Calculated properties

- MoZrCN (R3m): PBE cell volume (hexagonal axes) 136.5 Å³, number of formula units Z 3
- niobium diarsenide (C2/m): PBEsol cell volume 212.4 Å³, number of formula units Z 4, volume per atom 17.70 Å³
- SrCaY2 (P4mm): r²SCAN unit cell volume (4 atoms) 162.1 Å³
- BiSr$_3$As (P2$_1$/c): r²SCAN+rVV10 unit cell volume 718.0 Å³, number of atoms in the cell 20